ScIrPtZn [F-43m] by r²SCAN → cell volume V 244.6 Å³, number of formula units Z 4
InAgCu2 [#164] by LDA → cell volume V 60.25 Å³, number of formula units Z 1, volume per atom 15.06 Å³
FeTe2O5Br [P21/c] by RPBE (remark: it relaxed far from the starting structure) → cell volume V (72 atoms) 1923 Å³
inverse Heusler Mn2CoSi by r²SCAN → cell volume V 179.2 Å³, number of atoms in the cell 16
AcCdInO4 [#62] by r²SCAN → cell volume V 401.0 Å³, number of atoms in the cell 28
WSO6 [#123] by GGA-PBE → cell volume V (8 atoms) 99.31 Å³
HfZrC2 [#166] by GGA-PBEsol → cell volume V (hexagonal axes) 149.7 Å³, number of formula units Z 3, volume per atom 12.47 Å³
FeF3 [#139] by r²SCAN+U → cell volume V (Z = 8) 434.6 Å³
HgTiO3 [#148] by r²SCAN+U+rVV10 → cell volume V (hexagonal axes, Z = 6) 367.8 Å³
TaMoN [#129] by r²SCAN+rVV10 → cell volume V 73.50 Å³, number of atoms in the cell 6
ordered Ga0.5Al0.5P [#115] by PW91 → cell volume V 168.4 Å³, number of atoms in the cell 8
KInTe2 [#122] by r²SCAN+rVV10 → cell volume V (16 atoms) 624.8 Å³
MgPb [#187] by PBE+D3(BJ)+SOC → cell volume V (Z = 1) 51.86 Å³
CdHgZn2Te4 [#8] by GGA-PBE → cell volume V 526.7 Å³, number of formula units Z 2
PdPt6B3 [#1] by r²SCAN → cell volume V (10 atoms) 136.1 Å³
Na5SrSnSb [R3m] by r²SCAN → cell volume V (hexagonal axes) 693.6 Å³, number of formula units Z 3